| Crystal | Space group | System | Theory | Result | measured |
|---|---|---|---|---|---|
| Zn2GeO4 | I-42d | start: r²SCAN | GW (G₀W₀@r2SCAN) | theoretical band gap 4.48 eV | Zn2GeO4 (R-3): band gap 4.68 eV |
| SrPd2Al3 | P6/mmm | - | r²SCAN | theoretical band gap 0.00 eV | - |
| GeTiO₃ | R-3 | - | GGA-PBEsol | volume 14.0 Å³/atom | - |
| Ti2CO2 | I-4m2 | sheet, 3 layers | PBE+D3(BJ) | cleavage energy 0.58 J/m2 | - |